Q: What does PBEsol+D3(BJ) give for trigonal ordered ZnS₀.₂₅Se₀.₅Te₀.₂₅ in P3m1?
A: The unit cell volume (8 atoms) is 176.8 Å³.

Q: What does PBEsol give for cubic CuTe in Fm3̄m?
A: The unit cell volume (8 atoms) is 156.7 Å³ and the volume per atom is 19.59 Å³.

Q: What does r2SCAN give for monoclinic Sr₄O₂IBr₃ in Cm?
A: The unit cell volume is 573.7 Å³, the number of formula units Z is 2 and the volume per atom is 28.69 Å³.

Q: What does MACE-MPA-0 (machine-learned potential) give for tetragonal BaHf₃O₆ in P4/mmm?
A: The volume of the unit cell (10 atoms) is 142.9 Å³ and the volume per atom is 14.29 Å³.

Q: What does revPBE give for trigonal Mg₃Sb₂?
A: The cell volume (5 atoms) is 136.4 Å³.

Task: estimate the r2SCAN result for rhombohedral In₆AlAs₇ in R3m.
Answer: cell volume (hexagonal axes) 1161 Å³ and number of formula units Z 3

Q: What does RPBE give for C14 ZrMn2 in P63/mmc (remark: doubtful)?
A: The cell volume V is 178.0 Å³ and the number of formula units Z is 4.

Q: What does PET-OMat-S (machine-learned potential) give for rhombohedral Nb₂Si₃C₅ in R3m?
A: The unit cell volume (hexagonal axes) is 361.3 Å³ and the number of formula units Z is 3.